Simulation summary

1. CuAlSiSe4 (I-4): r2SCAN field gradient Vzz (Cu) 0.81 ×10²¹ V/m², field gradient's asymmetry (Cu) 0.00, quadrupole coupling size (Cu) 4.30 MHz, highest NQR line (Cu) 2.15 MHz, field gradient Vzz (Al) 0.093 ×10²¹ V/m², field gradient's asymmetry (Al) 0.00
2. DyMo6Se8 (R-3): r2SCAN field gradient Vzz (Mo) -3.19 ×10²¹ V/m², field gradient's asymmetry (Mo) 0.99, quadrupole coupling size (Mo) 1.70 MHz, highest NQR line (Mo) 0.450 MHz